Crystal, Symmetry, Theory, Result
trigonal ordered Sn0.5Si0.5Pb, "P3m1, no. 156", LAK, volume of the unit cell (4 atoms) 147.7 Å³
tetragonal Ru4Sn6Y, "I-42m, no. 121", DFT-r2SCAN, conventional cell volume (Z = 2) 462.7 Å³
BaAg2As2, I4/mmm, r2SCAN-L, cell volume V 238.2 Å³; number of atoms in the cell 10
rhombohedral LiH3N3C3Se3Cl, "R3m, no. 160", PET-OMat-S+D3(BJ) (machine-learned potential), "unit cell volume (hexagonal axes, 42 atoms) 736.8 Å³"
tetragonal Ba3In4Sc, "P4/mmm, no. 123", DFT-r2SCAN, unit cell volume (8 atoms) 267.3 Å³; volume per atom 33.41 Å³
bct Si, "I4/mmm, no. 139", DFT-PBE, conventional cell volume 172.7 Å³; number of atoms in the cell 8; volume per atom 21.59 Å³
MnSeO3, R3c, r2SCAN+U, "unit cell volume (hexagonal axes, 30 atoms) 383.4 Å³; volume per atom 12.78 Å³"
trigonal Cd3CuO6Zn2, "P3m1, no. 156", MACE-MPA-0 (machine-learned potential), volume of the unit cell (24 atoms) 346.9 Å³
Nb3Bi, Pm-3n, DFT-r2SCAN, cell volume (8 atoms) 153.4 Å³; volume per atom 19.18 Å³
monoclinic AlCs2KO3, "C2/m, no. 12", DFT-r2SCAN, volume of the conventional unit cell (28 atoms) 584.4 Å³
orthorhombic AlAuCaIn, "Cmc21, no. 36", PET-OMat-S (machine-learned potential), unit cell volume 356.5 Å³; number of formula units Z 4
orthorhombic GeI4K2, "Fmmm, no. 69", DFT-HSE06, cell volume V (Z = 4) 1229 Å³